- hexagonal Al2Rh3Ba in P6/mmm, hexagonal: SevenNet-0 (machine-learned potential) unit-cell volume 110.9 Å³, number of atoms in the cell 6
- orthorhombic Zn3La2Ge6 in Cmcm, orthorhombic: r2SCAN unit-cell volume (44 atoms) 897.6 Å³
- tetragonal Bi5Pd3Te in I4mm, tetragonal: PBEsol unit-cell volume (Z = 2) 430.0 Å³
- tetragonal PtNiTi2Ge2 in P-4m2, tetragonal: MS0 unit-cell volume 96.01 Å³, number of formula units Z 1
- orthorhombic MoNbSi in Pnma, orthorhombic: PBEsol unit-cell volume (12 atoms) 182.7 Å³
- PtNiAl2 in Fm-3m: PBEsol unit-cell volume 209.8 Å³, number of atoms in the cell 16
- hexagonal TcMoP2 in P-6m2, hexagonal: r2SCAN unit-cell volume 56.64 Å³, number of formula units Z 1
- orthorhombic Sn3Mg4 in Immm, orthorhombic: optB88-vdW unit-cell volume (Z = 2) 333.8 Å³
- tetragonal Au4Hf3 in I4/mmm, tetragonal: r2SCAN (remark: doubtful) unit-cell volume (14 atoms) 264.2 Å³, volume per atom 18.87 Å³
- Na3HfF7 in Fmm2: HSE06 unit-cell volume (Z = 4) 612.5 Å³
- ZrHfO4 in Pmmn, orthorhombic: PBEsol unit-cell volume 131.3 Å³, number of atoms in the cell 12
- HfSi7 in Fm-3m: HSE06 unit-cell volume 477.5 Å³, number of atoms in the cell 32
- Be11C4N2 in P63mc: r2SCAN unit-cell volume 231.5 Å³, number of atoms in the cell 34, volume per atom 6.810 Å³
- cubic InRhY2 in Fm-3m, cubic: r2SCAN unit-cell volume (Z = 4) 371.4 Å³, volume per atom 23.21 Å³
- hexagonal LiRbO2 in P6_3/mmc, hexagonal: PBEsol unit-cell volume 111.6 Å³, number of formula units Z 2, volume per atom 13.95 Å³
- rhombohedral Cs2I5Cl in R-3m, rhombohedral: r2SCAN0 unit-cell volume (hexagonal axes) 1109 Å³, number of atoms in the cell 24
- alpha-Sn in Fd-3m, cubic: LDA unit-cell volume 269.3 Å³, number of atoms in the cell 8, volume per atom 33.66 Å³
- Cs2AlPu3O12 in R-3m: r2SCAN unit-cell volume (hexagonal axes, Z = 3) 900.7 Å³
- monoclinic Hg3Se2Br2 in C2/m, monoclinic: PBEsol unit-cell volume (Z = 8) 1616 Å³
- fcc YH2: LDA unit-cell volume (Z = 4) 133.8 Å³
- monoclinic Pd2TiZrSi4 in Pm, monoclinic: WC unit-cell volume 123.0 Å³, number of formula units Z 1
- hexagonal Al3NiPt2Hf3 in P-62m, hexagonal: r2SCAN unit-cell volume (9 atoms) 150.8 Å³
- tetragonal Ni2LaGeP in I4mm, tetragonal: r2SCAN+rVV10 unit-cell volume (10 atoms) 161.6 Å³
- tetragonal HgZn3V12N2 in I4mm, tetragonal: r2SCAN unit-cell volume 457.3 Å³, number of atoms in the cell 36, volume per atom 12.70 Å³
- rhombohedral Al4P2AsSb in R3m, rhombohedral: PBE unit-cell volume (hexagonal axes) 568.0 Å³, number of atoms in the cell 24
- digenite (Cu9S5): r2SCAN unit-cell volume (hexagonal axes) 617.8 Å³, number of formula units Z 3
- orthorhombic Pd5SrAs3 in Cmcm, orthorhombic: r2SCAN unit-cell volume 666.7 Å³, number of formula units Z 4
- SrV2As2 in P-3m1: PBEsol unit-cell volume (Z = 1) 101.4 Å³, volume per atom 20.28 Å³
- cubic AlZnCuSc in F-43m, cubic: PET-OMAD-S (machine-learned potential) unit-cell volume (Z = 4) 239.9 Å³
- FrUTaO6 in P21: r2SCAN unit-cell volume (Z = 4) 634.7 Å³
- monoclinic Ti3HfO8 in C2/m, monoclinic: PBEsol unit-cell volume 260.0 Å³, number of formula units Z 2
- Ba2Ag3P in Pmm2: PET-OMat-S (machine-learned potential) unit-cell volume 173.5 Å³, number of formula units Z 1